Simulation summary

Calculations on YBaTe2F in P4/mmm with PET-MAD-S 1.6+D3(BJ) (machine-learned potential) yield a ΔEf of -2.62 eV/atom.
Calculations on YBaS2F in P4/mmm with r2SCAN+rVV10 yield a DOS effective mass md* of the conduction band of 0.51 m_0, an effective conduction band density of states (300 K) of 9.1e+18 cm⁻³, an energy separation to the next conduction band of 0.32 eV, an effective mass (holes) of 0.65 m_0, a valence-band density-of-states effective mass of 0.82 m_0 and an effective density of states in the valence band at room temperature of 1.9e+19 cm⁻³.
Calculations on ordered Hf0.75Ti0.25Fe in P4/mmm with DFT (r2SCAN) yield a Hf 5d contribution to N(EF) in states per eV per Hf atom of 0.14, a Ti 3d contribution to N(EF) in states per eV per Ti atom of 0.22 and a Fe 3d contribution to N(EF) in states per eV per Fe atom of 0.19.
Calculations on GeW2O8 in P2/c (temperature: 300, mass of: Ge, mass: 118.7) with Boltzmann equation in the hybrid HSE06, with Ge's mass set to 118.7 yield a direction-averaged lattice thermal conductivity κ_lat at room temperature from the HSE06 phonon BTE with one element's atomic mass altered of 8.00 W m-1 K-1, a κL along the highest-κL direction with one element's mass modified (BTE, HSE06, 300 K) of 9.44 W m-1 K-1, a lattice thermal conductivity along the least conductive direction at room temperature (BTE, HSE06, atomic mass of one element changed) of 6.97 W m-1 K-1, a κph along the most conductive direction divided by κph along the least conductive at room temperature (Peierls–Boltzmann equation, HSE06, one element's mass artificially changed) of 1.35, a directionally averaged lattice thermal conductivity of the isotopically pure crystal at room temperature from the Boltzmann transport equation using HSE06, with an altered atomic mass for one element of 8.06 W m-1 K-1 and a mean relative phonon linewidth at room temperature (BTE, HSE06, one element's mass changed) of 1.60 %.